Formula; Space group; Functional; Result
HfTiO4 (hafnium titanate); I41md; SevenNet-l3i5 (machine-learned potential); cell volume V (24 atoms) 280.8 Å³
TlI (thallium iodide); Fd-3m; r²SCAN+rVV10; unit-cell volume (16 atoms) 590.6 Å³
TiSn3S7Te; P3m1; rev-vdW-DF2; "volume of the conventional unit cell 277.0 Å³; number of formula units Z 1"
Hf2SeS3; Cm; PBE+D3(BJ); "volume of the conventional unit cell 267.3 Å³; number of atoms in the cell 12"
Zr2CN; P63/mmc; r²SCAN; "conventional cell volume 103.4 Å³; number of atoms in the cell 8"
HfCu3Se2S2; Cmm2; AM05; unit cell volume (Z = 2) 345.2 Å³
Ga3In2; R-3m; PBEsol; "volume of the conventional unit cell (hexagonal axes, 15 atoms) 328.5 Å³; volume per atom 21.90 Å³"
KSn2I5; I4/mcm; r²SCAN+rVV10; volume of the unit cell (Z = 4) 1207 Å³
BeI2 (beryllium iodide); I41/acd; r²SCAN0; cell volume V (Z = 32) 3399 Å³
LuSc2CuO6; P-1; HSE06; volume of the conventional unit cell (Z = 1) 113.6 Å³
Fe9Ti7O24; P1; r²SCAN+U; "unit cell volume 422.0 Å³; number of formula units Z 1; volume per atom 10.55 Å³"
BN; P-6m2; LDA; "unit-cell volume 34.61 Å³; number of atoms in the cell 4"
Li2PtGa; F-43m; r²SCAN; unit cell volume (Z = 4) 217.4 Å³
rutile SnO2; P42/mnm; rigid-ion Morse (force field); unit cell volume (6 atoms) 71.80 Å³
Mg6Cd2SeS7; I4/mmm; r²SCAN; unit cell volume (32 atoms) 601.6 Å³
Ag8Cd3Zn12BeGa8S32; P1; r²SCANh; "cell volume V 1335 Å³; number of atoms in the cell 64"
LiGaVO4; Imma; r²SCAN; unit cell volume (Z = 4) 283.4 Å³
Ti2CN; R-3m; SevenNet-l3i5 (machine-learned potential); "unit cell volume (hexagonal axes) 118.6 Å³; number of formula units Z 3"
Li4FePdO6; C2; r²SCAN+U; cell volume V (Z = 2) 210.5 Å³
AgNi3Al4; P4/mmm; HSE06; "volume of the unit cell 102.6 Å³; number of atoms in the cell 8; volume per atom 12.83 Å³"
Co3(PO4)2(OH)2; P-1; r²SCAN+U; cell volume (Z = 1) 163.0 Å³
Ca2SeF2; I4/mmm; LDA; "unit cell volume 163.9 Å³; number of formula units Z 2"
PtHg2Zn3; P4/mmm; r²SCAN; unit cell volume (Z = 1) 102.7 Å³
Ba5In2Sb; I4/mcm; r²SCAN; "unit-cell volume (32 atoms) 1397 Å³; volume per atom 43.65 Å³"